Simulation summary

* Y2ZrCo9 (R-3m): r2SCAN net magnetization 0.99 μB per atom
* AgIn7Nb8F48 (R-3): r2SCAN net magnetization 0.00 μB per atom
* CoNi₂Zn₈ (Immm): r2SCAN net magnetization 0.00 μB per atom
* LuVNi₂SnGe (P4̄m2): HSE06 net magnetization 0.07 μB per atom
* La₁₂Ni₆Zn (Im3̄): r2SCAN net magnetization 0.00 μB per atom
* Mn2SiN3 (Cmc21): r2SCAN net magnetization 0.00 μB per atom
* KHgCdGaPo₄ (I4̄): HSE06+D3 net magnetization 0.00 μB per atom
* YNi3B2 (P6/mmm), on the lattice of YRh3B2: v2-sregTM net magnetization 0.00 μB per atom
* Cr₃Fe (Pm3̄n): r2SCAN net magnetization 0.49 μB per atom
* AuIrF₆ (P1̄): r²SCAN+rVV10 net magnetization 0.25 μB per atom
* Sr₂MnGaS₅ (P1): r2SCAN net magnetization 0.00 μB per atom
* SrCa2CuF8 (P-1): r²SCAN+U net magnetization 0.08 μB per atom
* AgMg(SeO3)2 (C2/m): r2SCAN net magnetization 0.00 μB per atom
* AgMgVO4 (Pnma): HSE06 net magnetization 0.00 μB per atom
* Co₂Pt₇ (Fmmm): r2SCAN net magnetization 0.72 μB per atom
* Zn₂Cr₂O₇ (C2/c): r²SCAN+U net magnetization 0.18 μB per atom